DFT results

| crystal | space group | case | theory | calculated bandgap energy [eV] |
|---|---|---|---|---|
| tetragonal Mg2ZnN2 | I4/mmm | -2% uniaxial strain along [100] | PBE0-1/3 | 2.39 |
| TiTaAlC | P-6m2 | - | WC | 0.00 |